DFT results

When CoNiIn2 (P4/mmm) is calculated with DFT (LDA), the magnetic moment per formula unit is 0.41 μB. When sinhalite (AlBMgO4) is calculated with PBE0, the magnetic moment per formula unit is 0.00 μB. When La4SnSbO (Cmcm) is calculated with r2SCAN+rVV10, the magnetic moment per formula unit is 2.06 μB. When monoclinic CoRh2Ti (C2/m, #12) is calculated with DFT-PBEsol, the magnetic moment per formula unit is 0.22 μB. When rhombohedral BiFeO (R-3m, #166) is calculated with DFT-HSE06 (remark: another spin order may be lower), the magnetic moment per formula unit is 4.19 μB. When tetragonal Br6CsRuTl (P4/nmm, #129) is calculated with N12 (remark: another spin order may be lower), the magnetic moment per formula unit is 2.00 μB. We ran DFT-r2SCAN on NaTlF2 (P4/mmm) and found that its magnetic moment per formula unit is 0.00 μB. We ran DFT-r2SCAN on CoNiIr (P3m1) (remark: another spin order may be lower) and found that its magnetic moment per formula unit is 3.28 μB. When Sr2Y2O5 (P-1) is calculated with DFT-r2SCAN, the magnetic moment per formula unit is 0.00 μB. We ran DFT-r2SCAN on NdCrBeB3 (Cmmm) (remark: 4f moments left out) and found that its magnetic moment per formula unit is 0.00 μB. We ran DFT-r2SCAN on Mg4Al6O12Te (I-43m) and found that its magnetic moment per formula unit is 0.00 μB. We ran DFT-r2SCAN on tetragonal GaLuMn (P4/nmm, #129) and found that its magnetic moment per formula unit is 0.00 μB. We ran DFT-r2SCAN on orthorhombic BaCsH3 (Pnma, #62) and found that its magnetic moment per formula unit is 0.00 μB. When tetragonal CaP2RuTc (I-4m2, #119) is calculated with DFT-r2SCAN, the magnetic moment per formula unit is 0.00 μB. When MgAl2Te4 (Amm2) is calculated with r2SCAN+rVV10, the magnetic moment per formula unit is 0.00 μB. When tetragonal Al2Ni9Sb (P4/mmm, #123) is calculated with DFT-r2SCAN, the magnetic moment per formula unit is 0.00 μB.